Computed values

TiB₂(0001)/hexagonal CdS(0001)A, fit 3 by r2SCAN+rVV10 -> shortest distance across 2.41 Å, interface dipole 0.977 eV
TbMg(100)/BeS(110) by r2SCAN+rVV10 -> shortest distance across 2.60 Å, interface dipole -1.12 eV
Ni₂Si(101)/RbPrSe₂(0001) by r2SCAN+rVV10 -> shortest distance across 3.29 Å, interface dipole 2.68 eV
MgAl₂O₄(100)/RbMnF₃(100) by r2SCAN+rVV10 -> shortest distance across 1.76 Å
HfIr₃(110)/MgAl₂O₄(110) by r2SCAN+rVV10 -> shortest distance across 1.99 Å, interface dipole 0.00 eV
RuAl(110)/c-BN(110) by r2SCAN+rVV10 -> shortest distance across 2.11 Å, interface dipole -0.64 eV
Al(100)/Rb₂HgO₂(001) by r2SCAN+rVV10 -> shortest distance across 4.11 Å, interface dipole 1.56 eV
ScPt₃(100)/ZnGa₂O₄(100) by r2SCAN+rVV10 -> shortest distance across 1.91 Å, interface dipole -1.61 eV